First-principles data

a TlW gate on amorphous ZrO2 was studied in r²SCAN with HSE06 band edges (remark: a learned potential made the glass; doubtful), where its p-type barrier height equals 3.83 eV. Within r²SCAN with hybrid band edges, the amorphous Ho0.9Zr0.1O1.55–4H-SiC interface (remark: a learned potential made the glass; 4f levels left out) is found to have a VBO (4H-SiC − Ho0.9Zr0.1O1.55) of 2.559 eV. a Ti3Ni gate on amorphous HfO2 was studied in r²SCAN with HSE06 band edges (remark: a learned potential made the glass; doubtful), where its p-type barrier height equals 4.309 eV. a largely disordered Ir3Sr gate on amorphous Al2O3 was studied in r²SCAN with HSE06 band edges (remark: a learned potential made the glass; doubtful), where its p-type barrier height equals 4.641 eV. the tetragonal Nb3Si(100)/inverse perovskite K3AuO(100) contact was studied in r²SCAN+rVV10 with HSE06 band edges (remark: this method failed a lab check: a barrier's change between two metals on one substrate), where its p-type barrier height equals 1.44 eV. In2AsP(110) contacted by Pb was studied in r²SCAN with HSE06 band edges (remark: this method failed a lab check: a barrier's change between two contacts on one III–V crystal; this method failed a lab check: a barrier's change between two nitrides or other such compounds on Si or Ge), where its p-type barrier height equals 0.62 eV. crystalline Os3Pd on amorphous ZrO2 was studied in r²SCAN with HSE06 band edges (remark: a learned potential made the glass; doubtful), where its p-type barrier height equals 3.22 eV. Within r²SCAN with hybrid band edges, the amorphous Ti0.6La0.4O1.8–4H-SiC interface (remark: a learned potential made the glass) is found to have a VBO (4H-SiC − Ti0.6La0.4O1.8) of 2.109 eV.